{"formula": "orthorhombic RuTa5", "sg": "Cmmm", "xc": "DFT-r2SCAN", "conventional cell volume (12 atoms) [Å³]": 206.1}
{"formula": "tetragonal LiAlTe2 (lithium aluminum telluride)", "sg": "I-42d", "xc": "DFT-r2SCAN", "conventional cell volume [Å³]": 482.6, "number of formula units Z": 4}
{"formula": "γ-titanium aluminide", "xc": "MS2", "conventional cell volume (Z = 1) [Å³]": 32.05}
{"formula": "orthorhombic GeSiSb2Cl2", "sg": "Pmm2", "xc": "r²SCAN+D3(BJ)", "conventional cell volume [Å³]": 177.4, "number of formula units Z": 1}